Simulation summary

Formula	Symmetry	experiment	Method	Remark	Formation enthalpy [eV/atom]
monoclinic Cr5Te8	C2/m	-	r²SCAN+rVV10	-	-0.44
monoclinic lanthanum orthovanadate	-	-	B3LYP	-	-3.33
Cu₂Sc	I4/mmm, tetragonal	-	DFT (r2SCAN)	-	-0.24
Ga₆Zn₈Cu₃Y₂	R3̄m, rhombohedral	-	DFT-PBEsol	-	-0.29
CrB	Cmcm	formation enthalpy -0.409 eV/atom (orthorhombic, 298 K)	DFT (r2SCAN)	-	-0.42
RuTa₂Ge₂	P4/mbm, tetragonal	-	DFT-PBEsol	-	-0.27
GaSrN	P4/nmm, tetragonal	-	DFT (r2SCAN)	-	-0.72
Y3Rh2PtIn3	P-62m	-	DFT (r2SCAN)	-	-0.91
Mo₈Cu₁₅LiO₃₂	C2, monoclinic	-	r²SCANh	-	-1.41
BiSnIn	P3m1, trigonal	-	RPA@r²SCAN	doubtful: it includes the strain energy of another functional's geometry	0.10
Al₂CO (aluminium monoxycarbide)	I4̄2d, tetragonal	-	DFT (r2SCAN)	-	-1.44
ordered AuAlSe₀.₅S₁.₅	P1, triclinic	-	rMS-RPBEl	-	-0.58
Sn₂SbTe₃Se	C2, monoclinic	-	DFT-PBEsol	-	-0.16
CsCl-type ZrCu	-	-	PET-MAD-S 1.6 (machine-learned potential)	-	-0.10
BiRhNa	P4/nmm, tetragonal	-	DFT (r2SCAN)	-	-0.29
inverse perovskite SnYb₃O	-	-	DFT (r2SCAN)	-	-1.78
SnInAu₆Sc₈	C2/m, monoclinic	-	rMS-RPBEl	doubtful: it includes the strain energy of another functional's geometry	-0.82
NbSi4C5	P3m1	-	MACE-MPA-0 (machine-learned potential)	-	-0.13
Ti₃WP₆O₂₄	R3, rhombohedral	-	DFT (r2SCAN)	-	-2.65
Fe₂La₃Ge₂N₃	I4/mmm, tetragonal	-	DFT (r2SCAN)	-	-0.97
FrAg2CuS2	C2/m	-	hybrid DFT (HSE06)	-	-0.57
Ca2MgSe3	Immm	-	hybrid DFT (HSE06)	-	-1.91
PtBaNa₂O₄	I4̄m2, tetragonal	-	r²SCAN+D3(BJ)-ATM	-	-1.61
GaPtLa	Pnma, orthorhombic	-	DFT (r2SCAN)	-	-1.12
Zn16NbW7O32	C2	-	r²SCAN+U	-	-1.75
Ba3Mg3In8	Immm	-	DFT (r2SCAN)	-	-0.47
Pt₂SbTe₂	P6₃/mmc, hexagonal	-	r²SCAN+rVV10	-	-0.41
Cu₂U₃Sb₃	P6₃/mmc, hexagonal	-	DFT (r2SCAN)	-	-0.51
NiNbTa	Fmmm, orthorhombic	-	DFT (LDA)	doubtful: it includes the strain energy of another functional's geometry	-0.19
Ag₂GeCdCl₆	R3, rhombohedral	-	SCAN	doubtful: it includes the strain energy of another functional's geometry	-0.90
CdTeSe₂	C2/m, monoclinic	-	vdW-DF3-opt2	-	-0.21
Cu₃LaRb₂F₁₂	R3̄m, rhombohedral	-	DFT (r2SCAN)	-	-2.69